monoclinic Na4Fe2O5(10-2) slab (space group P21/c), O-terminated, with Na beneath by r2SCAN+U → occupied surface-state level above the bulk VBM 0.33 eV, unoccupied surface-state position below the conduction band edge 0.52 eV, isotropic part of the surface stress tensor (positive for tension) -0.2 N/m
monoclinic GdBiO4(110) slab (space group C2/c), O-terminated, with Bi beneath by r2SCAN meta-GGA → occupied surface-state level above the bulk VBM 0.52 eV, isotropic part of the surface stress tensor (positive for tension) -0.3 N/m
LiSiB6 (space group Cmce), (001) surface, ending in LiB2 over B by r2SCAN meta-GGA → occupied surface-state level above the bulk VBM 0.79 eV, unoccupied surface-state position below the conduction band edge 0.42 eV, isotropic part of the surface stress tensor (positive for tension) -2.8 N/m
ScGa(BO3)2 (space group R-3), (01-12) surface, ending in BO over 2 O by r2SCAN meta-GGA → occupied surface-state level above the bulk VBM 0.75 eV, isotropic part of the surface stress tensor (positive for tension) 1.1 N/m
orthorhombic Tm(SeO3)Cl(010) slab (space group Pnma), O-terminated, with TmSeOCl beneath by r2SCAN meta-GGA (remark: 4f levels left out) → occupied surface-state level above the bulk VBM 0.23 eV, isotropic part of the surface stress tensor (positive for tension) 0.6 N/m
orthorhombic CdZnS2(010) slab (space group Pmc21), S-terminated, with Zn beneath by r2SCAN meta-GGA → occupied surface-state level above the bulk VBM 0.22 eV, isotropic part of the surface stress tensor (positive for tension) 0.1 N/m
tetragonal lutetium pyrogermanate(101) slab, O-terminated, with O beneath by r2SCAN meta-GGA → occupied surface-state level above the bulk VBM 1.03 eV, isotropic part of the surface stress tensor (positive for tension) 0.0 N/m
orthorhombic KNH2SO3 (potassium sulfamate) (space group Pbcm), (100) surface, K-terminated, with N beneath by r2SCAN meta-GGA → occupied surface-state level above the bulk VBM 0.25 eV, isotropic part of the surface stress tensor (positive for tension) -0.1 N/m